crystal, symmetry, theory, result
Mg3SeTe2, P-3m1, DFT (PBEsol), unit cell volume (Z = 1) 143.0 Å³
NiCo2Cu3, P4/mmm, EAM (force field), volume of the conventional unit cell 68.38 Å³; number of formula units Z 1
EuCuGa2, Cmcm, HSE06 hybrid DFT, unit cell volume 331.0 Å³; number of atoms in the cell 16
Ga(IO3)3, P63, r2SCAN+rVV10, unit cell volume 369.2 Å³; number of atoms in the cell 26
Sb2B2N3P, R3m, rev-vdW-DF2, unit cell volume (hexagonal axes) 295.0 Å³; number of atoms in the cell 24
orthorhombic CsPbBr3, Pnma, SevenNet-0 (machine-learned potential), conventional cell volume 815.4 Å³; number of atoms in the cell 20
CdN6, C2, rev-vdW-DF2, unit cell volume 393.9 Å³; number of formula units Z 4
W2Ta, I4/mmm, MACE-MPA-0 (machine-learned potential), conventional cell volume (Z = 2) 100.2 Å³